Simulation summary

1. Mn₂CaSi₂ [I4/mmm]: r²SCAN ε_2 at 3 eV excluding the intraband (Drude) term 12, ε_2 at 5 eV excluding the intraband (Drude) term 8.6
2. Ni₄YB₂ [P4₂/mnm]: r²SCAN ε_2 at 3 eV excluding the intraband (Drude) term 12, ε_2 at 5 eV excluding the intraband (Drude) term 7.4